Crystal  Space group  Theory  Result
NaInTe2  #140  r2SCAN+D4  unit-cell volume (16 atoms) 498.9 Å³
LiPbGaF6  #149  r2SCANh  unit-cell volume (9 atoms) 121.0 Å³
AgTaO3 (silver tantalate)  #63  DFT (PBE)  unit-cell volume 355.8 Å³; number of atoms in the cell 20
CaUZr22O24N16  #6  r2SCANh  unit-cell volume 921.6 Å³; number of atoms in the cell 64
EuMnSi  #62  DFT (PBE)  unit-cell volume (12 atoms) 228.4 Å³; volume per atom 19.03 Å³
TiVPd4  #12  r2SCAN meta-GGA  unit-cell volume (12 atoms) 175.1 Å³
TaNbCu2Si4  #99  HSE06 hybrid DFT  unit-cell volume 111.3 Å³; number of atoms in the cell 8
Ta4RhSn  #97  PET-OMAD-S (machine-learned potential)  unit-cell volume (Z = 2) 214.0 Å³